wurtzite aluminum antimonide, manganese replacing aluminum (MnAl) by r²SCAN+rVV10 with HSE06 band edges (remark: further charges may be stable) → transition level ε(0/-1) measured from the VBM 0.09 eV, transition level ε(0/-1) measured down from the CBM 1.55 eV